{"compound": "La3Zn2Sb3O14", "space_group": "R-3m", "method": "r2SCAN meta-GGA", "gap slope with pressure [meV/GPa]": 37.2, "calculated gap slope with log volume [eV]": -6.18, "calculated least direct gap slope with log volume [eV]": -6.18, "hydrostatic bulk modulus [GPa]": 166}
{"compound": "K3GdSi2O7", "space_group": "P63/mcm", "method": "r2SCAN meta-GGA", "gap slope with pressure [meV/GPa]": 26.0, "calculated gap slope with log volume [eV]": -2.41, "calculated least direct gap slope with log volume [eV]": -2.32, "log moment slope with log volume": 0.02, "hydrostatic bulk modulus [GPa]": 92.6}
{"compound": "C5H4N2O4Zn", "space_group": "P2_1/c", "method": "r²SCAN+rVV10", "gap slope with pressure [meV/GPa]": -110, "calculated gap slope with log volume [eV]": 3.56, "calculated least direct gap slope with log volume [eV]": 3.55, "hydrostatic bulk modulus [GPa]": 32.4}
{"compound": "Ba2AgP2", "space_group": "C2/m", "method": "r²SCAN+rVV10", "gap slope with pressure [meV/GPa]": -23.4, "calculated gap slope with log volume [eV]": 1.22, "calculated least direct gap slope with log volume [eV]": 1.22, "hydrostatic bulk modulus [GPa]": 52.1}